First-principles data

According to r²SCAN with HSE06 band edges, H$_{O}$ in rhombohedral Pb$_2$ZrTiO$_6$ (R3m, #160) (Wyckoff site 9b, x = 0.17, y = 0.83, z = 0.29, growth conditions minimizing the defect formation energy) has a defect formation energy ΔH$_D$,q (q = +1, E$_F$ = E$_V$) of -0.18 eV, a defect formation energy ΔH$_D$,q (q = 0, E$_F$ = E$_V$) of 3.06 eV and a defect formation energy ΔH$_D$,q (q = -1, E$_F$ = E$_V$) of 6.73 eV.
At the DFT-r2SCAN level, Sc5Ni2Sb (I4/mcm) (remark: the magnetic order is undecided) shows a magnetization M of 0.05 Bohr magnetons per atom.
According to DFT-r2SCAN, rhombohedral Ba$_2$PdLi (R3m, #160) (with the lattice vectors of Ba$_2$NiLi) (remark: doubtful: differences from other cells or methods may come from unequal k-meshes, smearings or other settings) has a lowest zone-center optical phonon frequency (negative if imaginary) of 44.02 cm⁻¹.
According to DFT-r2SCAN, tetragonal TiNiPdPt (I$\bar{4}$m2, #119) has an interband contribution to ε$_2$ at 3 eV of 25 and an interband contribution to ε$_2$ at 5 eV of 7.5.
According to r²SCAN+rVV10, orthorhombic TiZn$_4$ (Imma, #74) has a shear modulus G of 51 GPa and a modulus of elasticity of 133 GPa.
According to r²SCAN+U, triclinic SrCa$_7$Mn$_7$TiO$_{23}$ (P1, #1) has a theoretical E$_{gap}$ of 0.00 eV.
At the HSE06+D3(BJ) level, V2S5 (P21/m) (+1% biaxial strain in the (001) plane) shows a theoretical E$_{gap}$ of 0.51 eV.
According to DFT-r2SCAN, tetragonal Y$_2$Pt$_3$ZnSn$_4$ (P$\bar{4}$m2, #115) has a Fermi-level DOS including spin-orbit effects of 0.38 per eV per atom.